Q: What does r2SCAN+rVV10 give for a film of rhombohedral nickel carbide (01-12) on monoclinic magnesium tungstate (010)?
A: The minimum distance across the interface d_min is 1.90 Å and the interface dipole (ID) is 0.84 eV.

Task: estimate the r2SCAN+rVV10 result for a film of L12 VIr3(111) on hexagonal molybdenum disulfide (0001).
Answer: minimum distance across the interface d_min 2.34 Å and interface dipole (ID) 0.584 eV

Task: estimate the r2SCAN+rVV10 result for a film of orthorhombic zinc germanium nitride (010) on cubic carbon(100).
Answer: minimum distance across the interface d_min 1.30 Å

Task: estimate the r2SCAN+rVV10 result for a film of cubic ytterbium(100) on orthorhombic copper antimony disulfide (100).
Answer: minimum distance across the interface d_min 2.63 Å and interface dipole (ID) -1.51 eV